First-principles data

crystal, space group, functional, intrinsic Seebeck coefficient at 900 K [μV/K]
SmSF, P4/nmm, r2SCAN with spin–orbit coupling, -426
orthorhombic ordered In1.5Ga0.5F3, "Fmmm, no. 69", HSE06 with spin–orbit coupling, -347